Simulation summary

crystal	space group	method	result
C16H12N2O6Zn	P-1	r2SCAN+rVV10	mean atomic volume 10 Å3/atom
BiBaIO6	P312	r2SCAN shifted to the HSE06 gap	index of refraction at 589 nm for light polarized perpendicular to the c-axis 2.04; refractive index n in the crystallographic c direction at λ = 589 nm 1.89